When intermetallic La₄Pt₃Ga₁₆ (P4/mmm, no. 123) is calculated with DFT (r2SCAN), the La 5d contribution to N(EF) in states per eV per La atom is 0.30, the La 4f contribution to N(EF) in states per eV per La atom is 0.12, the Pt 5d contribution to N(EF) in states per eV per Pt atom is 0.19, the Ga 4s contribution to N(EF) in states per eV per Ga atom is 0.060 and the Ga 4p contribution to N(EF) in states per eV per Ga atom is 0.18. We ran DFT (r2SCAN) on CaAsP₂ (P1̄, no. 2) and found that its Ca 3d contribution to N(EF) in states per eV per Ca atom is 0.002, its As 4s contribution to N(EF) in states per eV per As atom is 0.00, its As 4p contribution to N(EF) in states per eV per As atom is 0.005 and its P 3p contribution to N(EF) in states per eV per P atom is 0.006.